## CrTh2VS6 (P2_1/m)
DFT-r2SCAN results
unit-cell volume (20 atoms): 411.8 Å³

## Cd2InN (P63/mmc)
DFT-r2SCAN results
unit-cell volume (8 atoms): 152.6 Å³

## Zr2Pt3In2 (R-3m)
DFT-HSE06 results
unit-cell volume (hexagonal axes): 419.0 Å³
number of formula units Z: 3

## MoVN2 (P-6m2)
AM05 results
unit-cell volume: 36.61 Å³
number of formula units Z: 1